DFT-r2SCAN predicts that tetragonal SrPdZnGe2 in I-4m2 has a reflectance (450 nm) of 50 %, a reflectance (550 nm) of 41 %, a reflectance (633 nm) of 40 % and a reflectance (650 nm) of 39 %.

DFT-r2SCAN predicts that tetragonal Ca2ScPd3 in P4/mmm has a reflectance (450 nm) of 44 %, a reflectance (550 nm) of 57 %, a reflectance (633 nm) of 70 % and a reflectance (650 nm) of 71 %.

DFT-r2SCAN predicts that tetragonal TiV5Mn4 in P4/mmm has a reflectance (450 nm) of 50 %, a reflectance (550 nm) of 48 %, a reflectance (633 nm) of 48 % and a reflectance (650 nm) of 49 %.

DFT-r2SCAN gives orthorhombic CuHfZrS4 in Imma a reflectance (450 nm) of 30 %, a reflectance (550 nm) of 37 %, a reflectance (633 nm) of 37 % and a reflectance (650 nm) of 36 %.

DFT-r2SCAN gives orthorhombic La3Pd4As4 in Immm a reflectance (450 nm) of 40 %, a reflectance (550 nm) of 44 %, a reflectance (633 nm) of 46 % and a reflectance (650 nm) of 46 %.

DFT-r2SCAN predicts that rhombohedral V2GaN in R-3m has a reflectance (450 nm) of 50 %, a reflectance (550 nm) of 50 %, a reflectance (633 nm) of 57 % and a reflectance (650 nm) of 57 %.

DFT-r2SCAN predicts that Mg8PdGa2 in C2/m has a reflectance (450 nm) of 76 %, a reflectance (550 nm) of 75 %, a reflectance (633 nm) of 74 % and a reflectance (650 nm) of 73 %.

DFT-r2SCAN gives tetragonal La2Ni2Ag in P4/mbm a reflectance (450 nm) of 55 %, a reflectance (550 nm) of 59 %, a reflectance (633 nm) of 61 % and a reflectance (650 nm) of 62 %.

DFT-r2SCAN predicts that orthorhombic LaNi5Ge2 in Immm has a reflectance (450 nm) of 47 %, a reflectance (550 nm) of 55 %, a reflectance (633 nm) of 59 % and a reflectance (650 nm) of 59 %.

DFT-r2SCAN predicts that orthorhombic BaSrAuGe2Si in Fmmm has a reflectance (450 nm) of 40 %, a reflectance (550 nm) of 45 %, a reflectance (633 nm) of 44 % and a reflectance (650 nm) of 43 %.

DFT-r2SCAN predicts that hexagonal LaPdGe in P-6m2 has a reflectance (450 nm) of 43 %, a reflectance (550 nm) of 39 %, a reflectance (633 nm) of 46 % and a reflectance (650 nm) of 50 %.

DFT-r2SCAN predicts that tetragonal HfPd14Al in P4/mmm has a reflectance (450 nm) of 58 %, a reflectance (550 nm) of 59 %, a reflectance (633 nm) of 62 % and a reflectance (650 nm) of 63 %.

DFT-r2SCAN predicts that rhombohedral YPd4Zn3 in R-3m has a reflectance (450 nm) of 45 %, a reflectance (550 nm) of 53 %, a reflectance (633 nm) of 66 % and a reflectance (650 nm) of 68 %.

DFT-r2SCAN predicts that monoclinic Zr2RuGe2 in C2/m has a reflectance (450 nm) of 48 %, a reflectance (550 nm) of 49 %, a reflectance (633 nm) of 51 % and a reflectance (650 nm) of 50 %.

DFT-r2SCAN predicts that orthorhombic Ca2Fe5B4 in Fmmm has a reflectance (450 nm) of 41 %, a reflectance (550 nm) of 44 %, a reflectance (633 nm) of 44 % and a reflectance (650 nm) of 44 %.

DFT-r2SCAN gives hexagonal BaPt4Ga6 in P-6m2 a reflectance (450 nm) of 52 %, a reflectance (550 nm) of 64 %, a reflectance (633 nm) of 68 % and a reflectance (650 nm) of 68 %.

DFT-r2SCAN gives monoclinic Sc2Pd2Ga3 in C2/m a reflectance (450 nm) of 46 %, a reflectance (550 nm) of 50 %, a reflectance (633 nm) of 56 % and a reflectance (650 nm) of 58 %.

DFT-r2SCAN gives orthorhombic Y3Pt2Al9 in Immm a reflectance (450 nm) of 54 %, a reflectance (550 nm) of 55 %, a reflectance (633 nm) of 56 % and a reflectance (650 nm) of 56 %.

DFT-r2SCAN gives LuCu6O8I in Fm-3m a reflectance (450 nm) of 29 %, a reflectance (550 nm) of 24 %, a reflectance (633 nm) of 30 % and a reflectance (650 nm) of 30 %.

DFT-r2SCAN gives orthorhombic SrPd2Sb in Pnma a reflectance (450 nm) of 47 %, a reflectance (550 nm) of 49 %, a reflectance (633 nm) of 47 % and a reflectance (650 nm) of 47 %.

DFT-r2SCAN predicts that ScRhAuZn in F-43m has a reflectance (450 nm) of 41 %, a reflectance (550 nm) of 39 %, a reflectance (633 nm) of 51 % and a reflectance (650 nm) of 54 %.

DFT-r2SCAN predicts that orthorhombic Ti2NbMo3 in Cmmm has a reflectance (450 nm) of 55 %, a reflectance (550 nm) of 54 %, a reflectance (633 nm) of 55 % and a reflectance (650 nm) of 56 %.

DFT-r2SCAN gives TmTl3 in Pm-3m a reflectance (450 nm) of 65 %, a reflectance (550 nm) of 73 %, a reflectance (633 nm) of 79 % and a reflectance (650 nm) of 79 %.

DFT-r2SCAN gives orthorhombic TaW in Cmmm a reflectance (450 nm) of 52 %, a reflectance (550 nm) of 55 %, a reflectance (633 nm) of 57 % and a reflectance (650 nm) of 57 %.

DFT-r2SCAN gives cubic Sr2HfIrO6 in Fm-3m a reflectance (450 nm) of 15 %, a reflectance (550 nm) of 12 %, a reflectance (633 nm) of 10 % and a reflectance (650 nm) of 10 %.

DFT-r2SCAN gives trigonal Ca2Ga6Al in P-3m1 a reflectance (450 nm) of 67 %, a reflectance (550 nm) of 69 %, a reflectance (633 nm) of 66 % and a reflectance (650 nm) of 66 %.

DFT-r2SCAN predicts that orthorhombic Ba3Mg9Ag2 in Immm has a reflectance (450 nm) of 63 %, a reflectance (550 nm) of 66 %, a reflectance (633 nm) of 71 % and a reflectance (650 nm) of 71 %.

DFT-r2SCAN gives Mg5Rh in C2/m a reflectance (450 nm) of 69 %, a reflectance (550 nm) of 65 %, a reflectance (633 nm) of 63 % and a reflectance (650 nm) of 63 %.

DFT-r2SCAN gives tetragonal Ca2CuZn4Si3 in P-4m2 a reflectance (450 nm) of 50 %, a reflectance (550 nm) of 48 %, a reflectance (633 nm) of 41 % and a reflectance (650 nm) of 40 %.

DFT-r2SCAN predicts that hexagonal Ta2Cr3Ge in P6_3/mmc has a reflectance (450 nm) of 56 %, a reflectance (550 nm) of 58 %, a reflectance (633 nm) of 60 % and a reflectance (650 nm) of 60 %.

DFT-r2SCAN predicts that Er2CuGe6 in Amm2 has a reflectance (450 nm) of 60 %, a reflectance (550 nm) of 63 %, a reflectance (633 nm) of 64 % and a reflectance (650 nm) of 64 %.

DFT-r2SCAN gives rhombohedral Rh4CuAl3 in R-3m a reflectance (450 nm) of 50 %, a reflectance (550 nm) of 47 %, a reflectance (633 nm) of 54 % and a reflectance (650 nm) of 55 %.